compound	symmetry	theory	result
scandium(III) telluride	R-3	SevenNet-l3i5 (machine-learned potential)	conventional cell volume (hexagonal axes, 30 atoms) 916.5 Å³; volume per atom 30.55 Å³
AcTcO4Br	C2/m	DFT-r2SCAN	volume of the unit cell (Z = 4) 593.3 Å³
AlSc4InN6	P3m1	DFT-PBEsol	unit-cell volume 131.0 Å³; number of formula units Z 1; volume per atom 10.91 Å³
ZrGaCd2	I4/mmm	DFT-HSE06	volume of the conventional unit cell (8 atoms) 164.2 Å³
Zr2Ti4GeAs2	Amm2	DFT-r2SCAN	conventional cell volume (Z = 2) 319.4 Å³
InNb2CTe2	P-3m1	DFT-r2SCAN	unit cell volume 128.3 Å³; number of formula units Z 1
LaScPt2Ge2	P-3m1	SevenNet-l3i5 (machine-learned potential)	cell volume V (Z = 1) 121.8 Å³
Cd2ZnTe3	I-4m2	AM05	unit cell volume (12 atoms) 390.5 Å³; volume per atom 32.54 Å³